DFT results

1. amorphous Si59Ge30B11 oxide: r2SCAN+rVV10 (remark: a learned potential made the glass) density 2.576 g/cm³, Young's modulus 47.143 GPa, mean coordination of the cations 3.887, mean bond length 1.637 Å, formation energy -2.531 eV/atom
2. Sb2Te3 on GaSe: r2SCAN+rVV10 with HSE06 band edges (remark: this method failed a lab check: barrier for holes) hole barrier from the lower sheet into the upper -1.18 eV
3. HfNbRu₂ (P4/mmm): r2SCAN colour CIELAB (L*) 78, colour CIELAB (a*) -1, colour CIELAB (b*) -1, colour CIELAB (C*) 2
4. barium hexathiohypodiphosphate (P2₁/c): r2SCAN+rVV10 mean Bader basin volume (Ba) 26.6 Å³, mean Bader basin volume (P) 10.7 Å³, mean Bader basin volume (S) 30.1 Å³
5. KSmHP₃O₁₀ (P1̄): r2SCAN mean phonon frequency (K) 99 cm-1, mean phonon frequency (Sm) 142 cm-1, mean phonon frequency (H) 1569 cm-1, mean phonon frequency (P) 641 cm-1, mean phonon frequency (O) 517 cm-1
6. walstromite (BaCa₂Si₃O₉), substitutional lithium impurity at the calcium site (Li_{Ca}), 2i, frac. coords. 0.27 0.22 0.49, growth conditions minimizing the defect's E_form: r2SCAN with HSE06 band edges (remark: further charges may be stable) formation energy with Fermi level in mid gap 0.11 eV
7. Ca₂Rh₆B(111) slab (Fm3̄m), film 14.0 angstroms in thickness: r2SCAN+rVV10 surface energy 1.89 J/m²
8. Lu₆Y₆Ni₂CuGa₃Ge₆ (P2₁/m): r2SCAN (remark: the magnetic order is undecided) magnetic moment 0.00 μB per atom
9. SrCa2LaSe4 (P2/m): r2SCAN+rVV10 interband ε2 (3 eV) 0.28, interband ε2 (5 eV) 7.0
10. Pa2Ru6P (Fm-3m): r2SCAN volume 16.2 Å³ per atom
11. CdGa₂SiP₄(102) slab (I4̄2m): r2SCAN surface energy 0.85 J/m²
12. zinc-blende copper(I) iodide: PBEsol, with the gap widened to HSE06's electronic permittivity with the gap widened to HSE06's 5.3, static permittivity with the gap widened to HSE06's 6.5
13. Fr₅PuO₆ (C2/m): HSE06 computed band gap 3.35 eV
14. cesium dithionate (P6₃mc): r2SCAN electronic permittivity 2.33, ionic permittivity 3.15, refractive index 1.53, birefringence 0.017, reflectance below the gap 0.044, electronic polarisability 15.0 Å³ per formula unit; vs measured: refractive index = 1.523 (at 589 nm, in the basal plane)
15. arsenopyrite iron arsenic sulfide: r2SCAN + spin-orbit coupling (remark: The undoped crystal's own electrons and holes change the coefficient by 10 μV/K or more up to 10¹⁸ per cm³ at 600 K and up to 10²⁰ at 900 K, and the second set's often at heavier doping and lower temperature too. Those values, of which some even have their sign reversed, hang on the gap, and on giving electrons and holes the same relaxation time. r2SCAN usually makes a gap too narrow) undoped conductivity over relaxation time (600 K) 0.0051 ×10¹⁸ per Ω m s, undoped conductivity over relaxation time (900 K) 0.12 ×10¹⁸ per Ω m s
16. Pm-3m LaZn(110) on P4mm PbTiO3(100): r2SCAN+rVV10 (remark: this method failed a lab check: work of separation) work of separation 2.38 J/m²
17. Mg₂CdSeS₂ (Cmc2₁), magnesium-on-cadmium antisite defect (Mg_{Cd}), in the growth limit that most favours this defect: r2SCAN+rVV10 with HSE06 band edges (remark: Its formation energy is below zero at every Fermi level, so either the crystal takes up this defect in bulk, or a competing phase that would limit it isn't listed) formation energy with Fermi level in mid gap -0.12 eV
18. Ag₃TiF₉ (Cc): r2SCAN magnetic moment 0.00 μB per atom
19. calcium peroxide (C2/c): HSE06 computed least direct gap 5.84 eV, computed band gap with spin-orbit coupling 5.17 eV
20. delta-Al₃Ni₂, sheared by +0.75% between the [0001] and [112̄0] axes: HSE06 (remark: without LO-TO splitting) highest zone-center phonon 377 cm⁻¹
21. V₄WFe (P4/mmm): r2SCAN log moment slope with log volume 3.85, hydrostatic bulk modulus 179 GPa
22. La₂C (R3̄m): r2SCAN+rVV10 states at the Fermi level 0.60 per eV per atom
23. MnRuRhAl (F4̄3m): r2SCAN interband ε2 (3 eV) 19, interband ε2 (5 eV) 7.3
24. monoclinic hafnium oxide, substitutional tin impurity at the hafnium site complexed with a substitutional scandium impurity at the hafnium site (Sn_{Hf}–Sc_{Hf}): HSE06 binding energy (positive if they attract) (Fermi level at mid-gap) 0.03 eV, binding energy (positive if they attract) (Fermi level at the conduction band's bottom) -0.26 eV, binding energy (positive if they attract) (between neutral defects) 0.02 eV
25. LiNbSeS(100) slab (Pnma): r2SCAN+rVV10 surface energy 0.71 J/m²
26. Cs2HfCl5F (I4mm): r2SCAN r2SCAN gap without the coupling 4.62 eV
27. CaAgTe₂ (P4/mmm): PBEsol volume 27.6 Å³ per atom
28. NaCu2NbS4 (Ama2): r2SCAN energy above hull 24 meV/atom, cohesive energy 4.28 eV/atom, density 3.22 g/cm³
29. ordered Hf₀.₅Zr₀.₅O₂ (Pc), hafnium vacancy (V_{Hf}), ordered arrangement of the alloy atoms: HSE06 (remark: v_Hf(0) can rearrange into a lower defect; the host may rearrange around v_Hf(0); v_Hf can rearrange into a lower defect; shallow levels aren't counted) highest stable charge 0 e
30. Ga2ScAlO6 (C2/m): SCAN electron effective mass 0.37 electron masses
31. Ba₆IrSe₂I₃ (C2/m): HSE06 sizes of the largest moments within atomic spheres (Ir) 0.15 μB
32. magnesium acetylide (P4₂/mnm), +1.6% (110) biaxial strain, out-of-plane dimension fixed: sX-LDA computed smallest direct gap 3.625 eV